Within r²SCAN+rVV10, MgSe3V2 [P6_3/mcm, hexagonal] is found to have a crystallographic density Dx of 5.32 g/cm³, a decomposition energy (negative if stable) of 18 meV atom⁻¹ and a cohesion energy of 4.48 eV/atom.

Within DFT (r2SCAN), Au4La3Zn2 [Amm2, orthorhombic] is found to have an interband ε2 at 0.5 eV of 89, an interband ε2 at 0.75 eV of 48, an interband ε2 at 1 eV of 30, an interband ε2 at 1.25 eV of 20, an interband ε2 at 1.5 eV of 23 and an interband ε2 at 2 eV of 15.

PS6Y3 [Cmc2_1, orthorhombic] was studied in DFT (r2SCAN), where its hull distance equals 108 meV atom⁻¹, its cohesion energy equals 5.12 eV/atom and its crystallographic density Dx equals 3.42 g/cm³.

orthorhombic LiC(011) with an orthorhombic BaCu2Se2(100) overlayer was studied in r²SCAN+rVV10 with HSE06 band edges, where its band offset VBM(BaCu2Se2) − VBM(LiC) equals 2.27 eV and its band offset CBM(BaCu2Se2) − CBM(LiC) equals -0.69 eV.

Cu4Sb4Sr3 [Immm, orthorhombic] was studied in DFT (r2SCAN), where its copper 3d occupation number per atom equals 9.8, its occupied Cu 3d band centre relative to EF equals -2.92 eV, its antimony 5s occupation number per atom equals 1.7, its occupied Sb 5s band centre relative to EF equals -9.73 eV, its antimony 5p occupation number per atom equals 4.4 and its occupied Sb 5p band centre relative to EF equals -2.92 eV.

Within DFT (r2SCAN), Ba3AgAl [P21/m] is found to have a slope of ln(magnetic moment) vs. ln(volume) of 0.78 and a bulk modulus of 16.5 GPa.

AsB5N4 [Imm2, orthorhombic] was studied in PET-MAD-S 1.6 (machine-learned potential), where its Debye temperature from elastic wave velocities equals 1340 K.

Cl5Cs2Na3 [Immm, orthorhombic] was studied in r²SCAN+rVV10, where its E_f equals -2.2 eV/atom.